We ran MS1 on NaInGa2S4 [No. 87] and found that its volume of the unit cell (16 atoms) is 387.2 Å³.
When SiSn [No. 164] is calculated with GFN1-xTB (tight binding), the cell volume is 105.4 Å³ and the number of formula units Z is 2.
We ran PBE on ZrTiSi2 [No. 47] and found that its cell volume (4 atoms) is 65.41 Å³ and its volume per atom is 16.35 Å³.
We ran PBEsol on TaNbO5 [No. 6] and found that its cell volume V (7 atoms) is 96.38 Å³.
We ran r²SCAN+D3(BJ) on CdZnSe2 [No. 160] and found that its cell volume (hexagonal axes, 12 atoms) is 301.8 Å³ and its volume per atom is 25.15 Å³.
We ran LDA on Ga2AlN3 [Immm] and found that its unit cell volume is 106.1 Å³ and its number of formula units Z is 2.
When Fr2CuAlF6 [No. 12] is calculated with HSEsol, the volume of the conventional unit cell (Z = 2) is 383.2 Å³.
When SrNiIrSn2 [No. 129] is calculated with r²SCAN, the cell volume is 217.3 Å³ and the number of atoms in the cell is 10.
We ran r²SCAN on Mg2Ni2Al [Immm] and found that its conventional cell volume (Z = 2) is 150.5 Å³.
When Cu8Ag [No. 139] is calculated with r²SCAN, the unit-cell volume (Z = 2) is 217.9 Å³ and the volume per atom is 12.11 Å³.
We ran TPSS on Zr3N4 [Fd-3m] and found that its cell volume V is 768.2 Å³, its number of atoms in the cell is 56 and its volume per atom is 13.72 Å³.
When Li2AgAs [No. 216] is calculated with r²SCAN+rVV10, the cell volume V (Z = 4) is 245.3 Å³.